First-principles data

We ran r2SCAN on double perovskite Ca$_{2}$ScTaO$_{6}$ (absolute temperature 300 K) and found that its phonon thermal conductivity in the a direction inside one 100 nm grain is 3.7 W/m-K, its intragranular κ$_{lat}$ along the b axis (grain size 100 nm) is 3.4 W/m-K and its lattice thermal conductivity κ$_{L}$ of an individual 100 nm crystallite along the c axis is 3.8 W/m-K.